Computed values

PBEsol gives monoclinic Cs1 F1 H1 O1 Rb1 (Cm) a lowest optical phonon frequency at Γ (imaginary shown as negative) of 46.15 cm⁻¹, an average high-frequency dielectric constant of 2.339 and a static refractive index n(0) averaged over directions of 1.529.